Calculated properties

monoclinic Zn2Cd2Mg2Se5S in C2, monoclinic by DFT (PBEsol) → bulk modulus 56 GPa
trigonal ordered Hf0.5Ti1.5InC in P3m1, trigonal by DFT (r2SCAN) → reflectance (450 nm) 47 %, reflectance (550 nm) 52 %, reflectance (633 nm) 52 %, reflectance (650 nm) 51 %
orthorhombic ZnRh5Mg6 in Immm, orthorhombic by DFT (r2SCAN) → plasma frequency 4.73 eV, rms Fermi velocity 6.18 ×10⁵ m/s, resistivity times mean free path 14.7 ×10⁻¹⁶ Ω m², lowest plasma frequency 4.43 eV, highest plasma frequency 4.91 eV, resistivity times mean free path along best axis 14.2 ×10⁻¹⁶ Ω m²
orthorhombic Pt2YLa(010) surface in Amm2, orthorhombic, thickness t = 3.8 Å by DFT (r2SCAN) → surface energy 1.1 J/m²